Computed values

ScNiC$_{2}$ in P4/nmm by WC -> ΔE$_{f}$ -0.40 eV/atom